DFT results

formula  space group  system  theory  result
cubic FrNbN2  Fd-3m, no. 227  -  LDA+SOC  lowest optical phonon at the zone centre (negative if imaginary) -114.3 cm⁻¹
rhombohedral SrCaS2O8  R-3, no. 148  -  DFT (r2SCAN)  lowest optical phonon at the zone centre (negative if imaginary) 67.33 cm⁻¹; mean electronic relative permittivity 2.624; long-wavelength refractive index (mean over directions) 1.620; birefringence (extraordinary less ordinary index) -0.018
trigonal Cd3Se2Te  P3m1, no. 156  +3% biaxial strain in (0001), no Poisson relaxation  DFT-PBEsol  lowest optical phonon at the zone centre (negative if imaginary) 20.62 cm⁻¹
Ti2AlN  P63/mmc  +1% biaxial strain in the (0001) plane  DFT-PBEsol  lowest optical phonon at the zone centre (negative if imaginary) 105.8 cm⁻¹
tetragonal BaCdAgGe2  I-4m2, no. 119  -  DFT-PBEsol  lowest optical phonon at the zone centre (negative if imaginary) 49.74 cm⁻¹; resistivity from phonons at 300 K (in the basal plane) 22.79 μΩ cm; resistivity from phonons at 300 K (along c) 21.14 μΩ cm; electron-phonon coupling constant λ 0.400; electrons' mean free path at 300 K 9.987 nm
rhombohedral In4As3Sb  R3m, no. 160  -0.5% (0001) biaxial strain  N12  lowest optical phonon at the zone centre (negative if imaginary) 31.96 cm⁻¹
BeZn2CdSeTe3  Pm  -  DFT (r2SCAN)  lowest optical phonon at the zone centre (negative if imaginary) 37.94 cm⁻¹; mean electronic relative permittivity 7.271; long-wavelength refractive index (mean over directions) 2.696
AlB2N3  P-4m2  at 1.5 GPa  DFT-PBEsol  lowest optical phonon at the zone centre (negative if imaginary) 188.3 cm⁻¹
tetragonal MgLaRu2Ge2  P4mm, no. 99  -  DFT-PBEsol  lowest optical phonon at the zone centre (negative if imaginary) 98.36 cm⁻¹; resistivity from phonons at 300 K (in the basal plane) 62.08 μΩ cm; resistivity from phonons at 300 K (along c) 64.44 μΩ cm; electron-phonon coupling constant λ 0.369; electrons' mean free path at 300 K 4.373 nm
cubic SbRh3  Pm-3m, no. 221  +1.2% (001) biaxial strain  DFT (r2SCAN)  lowest optical phonon at the zone centre (negative if imaginary) 106.8 cm⁻¹
cubic TiNH  F-43m, no. 216  applied [001]–[110] shear of +4.5%  DFT (LDA)  lowest optical phonon at the zone centre (negative if imaginary) 202.2 cm⁻¹
tetragonal CdHfSb  P4/nmm, no. 129  cell parameters taken from ZnHfSb  DFT (r2SCAN)  lowest optical phonon at the zone centre (negative if imaginary) 78.30 cm⁻¹
InAl4N4As  R3m  -  DFT (r2SCAN)  lowest optical phonon at the zone centre (negative if imaginary) 71.06 cm⁻¹
monoclinic Hf2GeS4Se2  Cm, no. 8  cell parameters taken from Hf2ZrS4Se2  HSE06+D3(BJ)  lowest optical phonon at the zone centre (negative if imaginary) 55.87 cm⁻¹
Co2Pd3  C2/m  -  MACE-MPA-0 (machine-learned potential)  lowest optical phonon at the zone centre (negative if imaginary) 115.1 cm⁻¹
hexagonal CuF3  P6322, no. 182  -  BLYP+D3(BJ)  lowest optical phonon at the zone centre (negative if imaginary) 145.7 cm⁻¹